DFT results

With r²SCAN, we obtain for Ti4Co5Ag [P4/mmm] a cell volume V (10 atoms) of 129.9 Å³.

With rev-vdW-DF2, we obtain for TaOBr3 (tantalum(V) oxybromide) [Aem2] a cell volume V (Z = 4) of 642.8 Å³.

Calculations on Zn2SeTe [P3m1] with WC yield a cell volume V of 100.3 Å³ and a number of formula units Z of 1.

With HSE06, we obtain for Sr2Ni2In3Sn3 [C2] a volume of the unit cell (20 atoms) of 487.9 Å³ and a volume per atom of 24.39 Å³.

Calculations on Ta4CP [C2/m] with PBEsol yield a conventional cell volume of 183.2 Å³ and a number of atoms in the cell of 12.

Calculations on Ti3AgN [P6_3/mmc] with MS2 yield a unit cell volume of 141.2 Å³ and a number of formula units Z of 2.

With LDA, we obtain for ZrTiSe4 [P2/m] a volume of the unit cell (6 atoms) of 131.2 Å³ and a volume per atom of 21.86 Å³.

Calculations on Ta6Pt7 [R-3m] with HSEsol yield a cell volume V (hexagonal axes) of 629.1 Å³, a number of formula units Z of 3 and a volume per atom of 16.13 Å³.

With r²SCAN, we obtain for LuGa3O6 [R3] a conventional cell volume (hexagonal axes) of 315.6 Å³, a number of formula units Z of 3 and a volume per atom of 10.52 Å³.

With PET-OMat-S (machine-learned potential), we obtain for Ag2AuIn [Fm-3m] a unit-cell volume of 302.0 Å³, a number of formula units Z of 4 and a volume per atom of 18.88 Å³.

Calculations on Ba2GaSe [Cmcm] with PET-MAD-S 1.6 (machine-learned potential) yield a unit-cell volume (Z = 4) of 585.8 Å³.

Calculations on Ti3GeO8 [Immm] with MACE-MPA-0 (machine-learned potential) yield a unit-cell volume (24 atoms) of 250.7 Å³ and a volume per atom of 10.45 Å³.

Calculations on Na2In2S3 [C2/m] with r²SCAN yield a unit-cell volume (Z = 4) of 691.9 Å³ and a volume per atom of 24.71 Å³.

Calculations on Rb2PbO3 [Pnma] with PBEsol yield a conventional cell volume of 482.1 Å³ and a number of atoms in the cell of 24.

Calculations on cinnabar-type mercuric telluride with r²SCAN yield a unit-cell volume of 196.0 Å³ and a number of formula units Z of 3.

Calculations on Na3AlGeSe [Ima2] with PBEsol yield a unit cell volume of 596.2 Å³ and a number of formula units Z of 4.